According to PBEsol+DMFT, V₃S₂ in I4/mmm, tetragonal (using the Ta₃S₂ cell parameters) has an electronic heat capacity coefficient γ of 16.385 mJ/(mol K²).
At the PBEsol+DMFT level, La₂NiCuSi₄ in Amm2, orthorhombic (-1.2% (001) biaxial strain) shows an electronic heat capacity coefficient γ of 4.896 mJ/(mol K²).
At the PBEsol+DMFT level, BaNiSn₃ in I4mm, tetragonal (+2% (001) biaxial strain, out-of-plane dimension fixed) shows an electronic heat capacity coefficient γ of 5.050 mJ/(mol K²).
At the PBEsol+DMFT level, Rh₅Co in P-3m1, trigonal (+1% (0001) biaxial strain, out-of-plane dimension fixed) shows an electronic heat capacity coefficient γ of 38.472 mJ/(mol K²).
At the PBEsol+DMFT level, BaSrNi2Zn2Ge4 in C222 shows an electronic heat capacity coefficient γ of 13.66 mJ/(mol K²).
At the PBEsol+DMFT level, PdTeI2 in P21/m shows an electronic heat capacity coefficient γ of 0.632 mJ/(mol K²).
According to PBEsol+DMFT, MoZn₂ in Cmcm, orthorhombic has an electronic heat capacity coefficient γ of 3.495 mJ/(mol K²).
According to PBEsol+DMFT, CrFeIr₂ in Pmmm, orthorhombic has an electronic heat capacity coefficient γ of 30.092 mJ/(mol K²).
At the PBEsol+DMFT level, Mg₃Y₃RhAgAu in P-6, hexagonal shows an electronic heat capacity coefficient γ of 19.089 mJ/(mol K²).
According to PBEsol+DMFT, TiCr₂CN₂ in P3m1, trigonal has an electronic heat capacity coefficient γ of 16.974 mJ/(mol K²).
According to PBEsol+DMFT, MgPt₄Ni₂Pd₂ in Imm2, orthorhombic has an electronic heat capacity coefficient γ of 42.381 mJ/(mol K²).
At the PBEsol+DMFT level, V₂Co₂PtNi₃ in I4mm, tetragonal shows an electronic heat capacity coefficient γ of 97.20 mJ/(mol K²).
At the PBEsol+DMFT level, a sheet of TiF in R-3m (2 layers) shows an electronic heat capacity coefficient γ of 1.746 mJ/(mol K²).
According to PBEsol+DMFT, the TiVN (11-20) surface in P3m1, trigonal (film 5.8 angstroms in thickness) has an electronic heat capacity coefficient γ of 15.105 mJ/(mol K²).
According to PBEsol+DMFT, Sr₂CoCu in R3m, rhombohedral has an electronic heat capacity coefficient γ of 12.500 mJ/(mol K²).
According to PBEsol+DMFT, YFe₂ in Fd-3m, cubic has an electronic heat capacity coefficient γ of 42.69 mJ/(mol K²).
At the PBEsol+DMFT level, MoVPt₂Se₈ in P2, monoclinic shows an electronic heat capacity coefficient γ of 19.26 mJ/(mol K²).
At the PBEsol+DMFT level, TaFePtPd in I-4m2, tetragonal (-1% (001) biaxial strain) shows an electronic heat capacity coefficient γ of 41.20 mJ/(mol K²).
At the PBEsol+DMFT level, LaRh in P21/m shows an electronic heat capacity coefficient γ of 1.614 mJ/(mol K²).
At the PBEsol+DMFT level, Ti3Mn2Fe in P4/mmm shows an electronic heat capacity coefficient γ of 13.848 mJ/(mol K²).
According to PBEsol+DMFT, ScRu₂Si₂ in I4/mmm, tetragonal has an electronic heat capacity coefficient γ of 6.390 mJ/(mol K²).
At the PBEsol+DMFT level, V₆CrOs₅ in Immm, orthorhombic shows an electronic heat capacity coefficient γ of 37.49 mJ/(mol K²).
According to PBEsol+DMFT, Pd₂Ni in I4/mmm, tetragonal has an electronic heat capacity coefficient γ of 32.64 mJ/(mol K²).
According to PBEsol+DMFT, WNb₂S₆ in P-6m2, hexagonal has an electronic heat capacity coefficient γ of 14.868 mJ/(mol K²).
According to PBEsol+DMFT, NbSnS2Se2 in C2/m (remark: doubtful: differences from other cells or methods may come from unequal k-meshes, smearings or other settings) has an electronic heat capacity coefficient γ of 7.374 mJ/(mol K²).
According to PBEsol+DMFT, the Ir₃Co (100) surface in I4/mmm, tetragonal (film 5.6 angstroms in thickness) has an electronic heat capacity coefficient γ of 29.012 mJ/(mol K²).
At the PBEsol+DMFT level, YTi3 in P63/mmc shows an electronic heat capacity coefficient γ of 13.760 mJ/(mol K²).
At the PBEsol+DMFT level, SrCa2LaNi in P4/mmm (-1.5% biaxial strain in the (100) plane) shows an electronic heat capacity coefficient γ of 7.335 mJ/(mol K²).
According to PBEsol+DMFT, MoTi₂Al in Fm-3m, cubic has an electronic heat capacity coefficient γ of 8.628 mJ/(mol K²).
At the PBEsol+DMFT level, LaFeIrSi₂ in F222, orthorhombic (F222 ordered phase) shows an electronic heat capacity coefficient γ of 5.870 mJ/(mol K²).
According to PBEsol+DMFT, Ir3RhAl4 in P2/m has an electronic heat capacity coefficient γ of 9.384 mJ/(mol K²).
At the PBEsol+DMFT level, Ir₂Co₈NiRu in C2, monoclinic shows an electronic heat capacity coefficient γ of 104.71 mJ/(mol K²).